DFT results

trigonal Ir(SH)Se (P3m1)
functional: r2SCAN+rVV10 shifted to the HSE06 gap
refractive index at 589 nm (E ⊥ c): 3.47
refractive index nc at 589 nm: 2.93

Y8AsTe4Se3 (R-3m)
functional: r2SCAN+rVV10
Im ε_inter at ħω = 3 eV: 3.3
Im ε_inter at ħω = 5 eV: 8.5